rhombohedral LaCaSbTe in R3m by r²SCAN+rVV10 => Te-site V<sub>zz</sub> -2.43 ×10²¹ V/m², quadrupole asymmetry parameter for tellurium 0.00
Fe3Co2 in P4/mmm by DFT (r2SCAN) => volume 11.5 Å3/atom
Mg2HgCdS4 in I-42m, (102) surface, ending in Mg2HgCdS4 over Mg2HgCdS4, from the bulk band edges by DFT (r2SCAN) => valence band maximum below the vacuum level 6.39 eV
tetragonal HfZr<sub>2</sub>Sn intermetallic in P4/mmm by DFT (r2SCAN) => ρ × λ (worst axis) 14.0 ×10⁻¹⁶ Ω m²